Computed values

Crystal	Space group	System	Functional	Remark	Result
tetragonal RuOs2O6	P4_2/mnm, no. 136	double counting: fixed, bands: pbesol, kelvin: 600	PBEsol+DMFT at 600 K with a fixed double counting	-	percentage of magnetic-ion-derived states at the poorer edge of the DMFT gap E_g, reported as 0 if E_g is zero or set by a wide band 0.00 %
orthorhombic RuAs3O7	C222_1, no. 20	-	r2SCAN meta-GGA	-	enthalpy of formation -1.05 eV/atom
orthorhombic Ni3(AsO4)2	-	temperature: 600 K	r2SCAN+U	-	lattice thermal conductivity (κ_l) along [100] 7.1 W/m-K; lattice thermal conductivity along the b axis 6.2 W/m-K; κ_L,c 7.8 W/m-K
YMg2Ir	Cmcm	-	r2SCAN meta-GGA	-	mean Y Bader volume 18.2 Å³; mean Mg Bader volume 10.0 Å³; mean Ir Bader volume 47.3 Å³
trigonal Ba3CaGe2O8	P-3m1, no. 164	-	HSE06 hybrid DFT	-	calculated minimum direct band gap 6.01 eV; calculated band gap with SOC 6.00 eV
tetragonal RaBe2P2	I4/mmm, no. 139	-	r2SCAN shifted to the HSE06 gap	-	refractive index at 589 nm (E ⊥ c) 3.10; RI at 589 nm (along c) 3.33
trigonal LiCoRuF6	P-31c, no. 163	-	r2SCAN+U	-	net magnetization 0.44 μB per atom
rhombohedral MgGa2SnO6	R3, no. 146	-	r2SCAN meta-GGA	-	cell volume per atom 10.4 A^3/atom
K2Sn2Se3	P213	-	HSE06 hybrid DFT	-	calculated minimum direct band gap 2.36 eV; calculated band gap with SOC 2.23 eV
tetragonal La2MgPd2 (110) surface	P4/mbm, no. 127	outermost layer La, subsurface 2 Mg and, on the other side, outermost layer Pd, subsurface La2Pd2	r2SCAN meta-GGA	-	mean surface energy γ 1.07 J/m²; average isotropic surface stress (positive = tensile) 0.4 N/m
monoclinic Dy2Fe2Si2C	C2/m, no. 12	-	r2SCAN meta-GGA	metallic, and in good metals electrons carry most of the heat	bulk modulus divided by modulus of rigidity 1.39; longitudinal sound velocity 5.30 km s⁻¹; transverse acoustic velocity 3.21 km s⁻¹; average speed of sound 3.55 km s⁻¹; Debye temperature T_D 423 K; glass limit of κ_lat 1.0 W/m-K
tetragonal MgFeRh2C	P4/mmm, no. 123	-	r2SCAN+SOC	-	local orbital moment on C for spin quantisation along the c axis 0.003 μB; carbon orbital moment m_orb for S ∥ a -0.001 μB
trigonal NaPtTeO6	P-31c, no. 163	-	r2SCAN meta-GGA	-	magnetic moment on the platinum atom 0.28 μB; magnetic moment on the oxygen atom 0.10 μB
orthorhombic K2Au2TiSe4	C222, no. 21	at the lattice parameters of K2Ag2TiSe4	r2SCAN meta-GGA	-	50th-percentile optical transition energy 4.220 eV
tetragonal Ca2ScPt4Ge3	P-4m2, no. 115	-	r2SCAN meta-GGA	-	DOS(E_F) 0.56 per eV per atom
sodium antimonate/lead titanate heterojunction, pseudomorphic on K0.5Na0.5NbO3(001)	-	-	a dielectric-dependent hybrid+SOC	this method failed a lab check: barrier for electrons	conduction band lineup (PbTiO3 measured from NaSbO3) 1.22 eV